Calculated properties

LiAg2CrF6 (space group P21/c); PBE+U; cell volume (Z = 2) 251.4 Å³
Y2GaVO7 (space group Cm); PBEsol; cell volume (22 atoms) 313.9 Å³
Ga2O2ClBr (space group #25); SCAN+rVV10; cell volume 100.3 Å³; number of formula units Z 1
CsZn2I5 (space group #5); PBEsol; cell volume 641.1 Å³; number of atoms in the cell 16
PbSiSn2 (space group Cm); vdW-DF-C09; cell volume 526.0 Å³; number of atoms in the cell 16
Sn2TeSe5S (space group #8); HSE06+D3(BJ); cell volume 444.3 Å³; number of atoms in the cell 18
ZnAs2 (space group Pna21); SCAN+rVV10; cell volume 274.8 Å³; number of atoms in the cell 12
Ca2Zn3Ga5 (space group #115); r²SCAN; cell volume 190.0 Å³; number of formula units Z 1
K4MgPu3O12 (space group Im-3m); r²SCAN+U; cell volume (Z = 2) 588.8 Å³
TiS (space group P63/mmc); r²SCAN; cell volume 59.44 Å³; number of formula units Z 2
CaAgAuSiS4 (space group #5); PET-OMAD-S (machine-learned potential) (remark: doubtful: it relaxed to a cell whose proportions differ from the given one's by over 8%); cell volume (Z = 2) 337.2 Å³
Mg2VMoO6 (space group #146); r²SCAN; cell volume (hexagonal axes, 30 atoms) 309.3 Å³